Pr₂Ru₃Ge₅ (space group P4/mnc) | the free ion's multiplets | free-ion μ_eff of the f ion at room temperature 3.6 Bohr magnetons